DFT results

When Ga₂AlP₃ (I4̄m2, no. 119) is calculated with DFT-LDA, the unit cell volume is 241.0 Å³, the number of atoms in the cell is 12 and the volume per atom is 20.08 Å³.

When CoGe₂ (I4/mcm, no. 140) is calculated with MACE-MPA-0 (machine-learned potential), the unit cell volume (Z = 4) is 171.5 Å³.

When CsKNO₈Br (F222, no. 22) is calculated with vdW-DF, the unit cell volume (Z = 4) is 850.4 Å³.

We ran DFT (PBEsol) on TiSn₃S₄Se₄ (C2/m, no. 12) and found that its unit cell volume (Z = 2) is 571.0 Å³ and its volume per atom is 23.79 Å³.

When HfZrZnN (C2/m) is calculated with HSE06 hybrid DFT, the unit cell volume (16 atoms) is 253.3 Å³.

We ran PET-OMat-S (machine-learned potential) on NbSi₅C₃Ge₃ (P3m1, no. 156) and found that its unit cell volume is 179.9 Å³, its number of atoms in the cell is 12 and its volume per atom is 14.99 Å³.

When rock-salt KBr (Fm-3m) is calculated with DFT (PBE), the unit cell volume is 300.6 Å³ and the number of formula units Z is 4.

When C₇H₁₃O₈N (P1, no. 1) is calculated with r2SCAN+rVV10, the unit cell volume is 244.2 Å³ and the number of formula units Z is 1.

When hexagonal La₂O₃ (P3̄m1, no. 164) is calculated with r2SCAN meta-GGA, the unit cell volume is 81.90 Å³ and the number of formula units Z is 1.

We ran r2SCAN+rVV10 on C₁₂H₁₇KO (P2₁, no. 4) and found that its unit cell volume is 577.2 Å³ and its number of atoms in the cell is 62.

When CrVN₂ (P6̄m2, no. 187) is calculated with DFT (PBE), the unit cell volume is 33.32 Å³ and the number of formula units Z is 1.

We ran r2SCAN meta-GGA on Co3Pb5Si (C2/m) and found that its unit cell volume is 803.9 Å³ and its number of atoms in the cell is 36.

We ran r2SCAN meta-GGA on CsAgCl2 (Pmmm) and found that its unit cell volume (8 atoms) is 248.9 Å³.

When Ba₂AgS₂Br₂ (I4/mmm, no. 139) is calculated with r2SCAN+rVV10, the unit cell volume (Z = 2) is 407.0 Å³ and the volume per atom is 29.07 Å³.

When AgCuCd4 (C2/m) is calculated with DFT (PBEsol), the unit cell volume is 214.8 Å³, the number of atoms in the cell is 12 and the volume per atom is 17.90 Å³.

When Ti₂RuNiSi₂ (R3̄m, no. 166) is calculated with DFT (PBEsol), the unit cell volume (hexagonal axes) is 273.2 Å³ and the number of formula units Z is 3.

We ran MACE-MPA-0 (machine-learned potential) on NbNi₃ (P2₁/m, no. 11) and found that its unit cell volume is 200.2 Å³ and its number of atoms in the cell is 16.

When Ir2Ni6TaSi3 (Pm) is calculated with PET-OMat-S (machine-learned potential), the unit cell volume (Z = 1) is 148.2 Å³ and the volume per atom is 12.35 Å³.

We ran SevenNet-l3i5 (machine-learned potential) on Li₂CaOTe (P4/mmm, no. 123) and found that its unit cell volume is 89.33 Å³ and its number of formula units Z is 1.

We ran DFT (PBEsol) on C15 HfW2 (Fd-3m) and found that its unit cell volume is 429.4 Å³, its number of atoms in the cell is 24 and its volume per atom is 17.89 Å³.

When Si₂CGe (Pm, no. 6) is calculated with DFT (PBEsol), the unit cell volume is 178.4 Å³ and the number of formula units Z is 3.

When La2Au6Zn (P-3m1) is calculated with r2SCAN meta-GGA, the unit cell volume is 194.9 Å³ and the number of atoms in the cell is 9.

We ran r2SCAN meta-GGA on Ca₂YZn₂ (P4/mbm, no. 127) and found that its unit cell volume (Z = 2) is 273.4 Å³.

We ran r2SCAN meta-GGA on La2Pt3ZnSb4 (P-4m2) and found that its unit cell volume (10 atoms) is 231.8 Å³.